Computed values

Formula & Space group & Case & Method & Remark & Result \\
\hline
Rb$_2$MgFeH$_6$ & P$\bar{3}$m1, no. 164 & - & DFT-r2SCAN & - & distance to the next valence band 0.00 eV \\
NbCoPt$_2$ & P4/mmm, no. 123 & - & DFT-r2SCAN & - & resistivity times mean free path along worst axis 14.6 ×10⁻¹⁶ Ω m² \\
TaMnFeGe & F-43m & - & HSE06 + SOC & - & undoped carriers of each sign (600 K) 3.7e+14 per cm³; undoped carriers of each sign (900 K) 4.1e+16 per cm³ \\
SiGe$_3$ & R3m, no. 160 & +3% biaxial strain parallel to (0001), zero out-of-plane strain & r2SCAN50 & - & theoretical band gap 2.5 eV \\
DyMn4Al8 & I4/mmm & - & DFT-r2SCAN & - & volume 15 Å³/atom \\
FePt$_2$Ga(1 0 0) & I4/mmm, no. 139 & 7.8-Å-thick slab & DFT-HSE06 & doubtful: the cells may be in different spin or electronic states, so their differences needn't come from the stated change & magnetic moment 1.0 μB/atom \\
tetragonal BaTiO$_3$ & - & Cu on the Ti site & DD-RSH-CAM & further charges may be stable; By its imaginary polar vibration the perfect crystal would distort at 0 K, and these numbers are for the undistorted form & emission width at 300 K (electron capture at charge -1) 0.69 eV \\
amorphous Fe44Co27Ta17Nb12 & - & - & DFT-r2SCAN & a learned potential made the glass & density 10.3 g/cm³ \\
Hf$_{0.52}$La$_{0.39}$Mg$_{0.09}$O$_{0.95}$N$_{0.51}$ glass & - & - & r2SCAN with HSE06's shift & a learned potential made the glass & theoretical Tauc gap 3.440 eV; refractive index at 633 nm 2.280 \\
La$_3$PdPt$_3$ & Imm2, no. 44 & - & DFT-r2SCAN & - & states at the Fermi level 0.63 per eV per atom \\
SrNpZrO$_6$ & P$\bar{3}$1c, no. 163 & - & r2SCAN+U & - & volume 16 Å³/atom \\
CO$_2$ & Pnma, no. 62 & starting from the orthorhombic Pnma phase & rVV10 & - & formation energy -1.4 eV/atom \\